Computed values

| formula | symmetry | method | result |
|---|---|---|---|
| Ba2 O8 Sr1 V2 | R-3m | PET-OMat-S+D3(BJ) (machine-learned potential) | cell volume V (hexagonal axes, 39 atoms) 614.4 Å³ |
| O2 Zr1 | Pca21 | DFT (PBE) | unit-cell volume 140.0 Å³; number of atoms in the cell 12 |
| La2PtTe | R-3m | HSE06 hybrid DFT | volume of the unit cell (hexagonal axes) 373.0 Å³; number of formula units Z 3 |
| Ag1 As1 Na2 Se4 | I-4 | DFT (PBEsol) | unit-cell volume (16 atoms) 412.3 Å³ |
| Ag2 Bi1 Ge1 Se4 | Pmn21 | r2SCAN+rVV10 | cell volume V (Z = 2) 406.9 Å³; volume per atom 25.43 Å³ |
| Nb2 O5 | Pbam | DFT (PBE) | cell volume (Z = 2) 252.1 Å³ |
| Rh1 Si2 U1 | Pnma | r2SCAN meta-GGA | volume of the unit cell (16 atoms) 277.6 Å³; volume per atom 17.35 Å³ |
| Cd1 Hg1 Mg2 Te4 | Pm | r2SCAN meta-GGA | volume of the unit cell 278.1 Å³; number of formula units Z 1 |
| NaTaWO6 | Imma | r2SCAN meta-GGA | volume of the conventional unit cell (36 atoms) 553.0 Å³ |
| Au2SeS4 | P21/m | r2SCAN meta-GGA | unit-cell volume (Z = 2) 353.9 Å³; volume per atom 25.28 Å³ |
| Nb1 Ru3 | I4/mmm | SevenNet-0 (machine-learned potential) | unit cell volume (Z = 2) 119.8 Å³ |
| FeZn5Cd | Ama2 | SevenNet-l3i5 (machine-learned potential) | conventional cell volume 438.0 Å³; number of formula units Z 4 |
| Os3 Pt1 | P63/mmc | r2SCAN meta-GGA | unit cell volume 114.2 Å³; number of atoms in the cell 8 |
| Ni3Pt4Sn | I4/mmm | r2SCAN meta-GGA | unit cell volume (16 atoms) 226.6 Å³; volume per atom 14.16 Å³ |
| Ca1 Cu1 Sb1 | P63/mmc | DFT-LDA | volume of the conventional unit cell 130.8 Å³; number of atoms in the cell 6 |
| Si | - | r2SCAN meta-GGA | unit cell volume (8 atoms) 161.4 Å³ |
| Al1 As5 Ga1 In3 | Cm | DFT (PBEsol) | unit cell volume 517.0 Å³; number of formula units Z 2 |
| Hg4 S5 Zn1 | R3m | PET-MAD-S 1.6 (machine-learned potential) | unit cell volume (hexagonal axes) 742.2 Å³; number of formula units Z 3 |
| cubic perovskite CsCdBr3 | - | r2SCAN+rVV10 | unit cell volume (5 atoms) 165.9 Å³ |
| Ge2 Si1 | I-4m2 | DFT (PBEsol) | unit cell volume (Z = 4) 260.8 Å³ |
| B5 Pb1 Sc3 | P-6m2 | r2SCAN meta-GGA | unit-cell volume 227.9 Å³; number of atoms in the cell 18 |
| S1 Zn1 | P42/mnm | Stillinger-Weber (force field) | volume of the conventional unit cell (Z = 4) 177.2 Å³ |
| Ba1 Nb1 O2 S1 | P4/mmm | DFT-LDA | unit-cell volume 81.59 Å³; number of atoms in the cell 5 |
| Cu3 Nb2 Ni1 Ti2 | Pmm2 | DFT (PBEsol) | unit cell volume 112.6 Å³; number of atoms in the cell 8; volume per atom 14.07 Å³ |